DFT results

PBE predicts that Sc3InAlN5 (Imm2) has a unit cell volume of 225.7 Å³, a number of formula units Z of 2 and a volume per atom of 11.28 Å³.
PET-OMAD-S (machine-learned potential) gives La2AgPbSb4 (P-4m2) a unit cell volume (Z = 1) of 218.0 Å³.
PBE gives BiVN2F2 (Cmmm) a unit cell volume (12 atoms) of 171.0 Å³ and a volume per atom of 14.25 Å³.
r2SCAN gives Ca2LaAu2 (P4/mbm) a unit cell volume of 279.8 Å³ and a number of atoms in the cell of 10.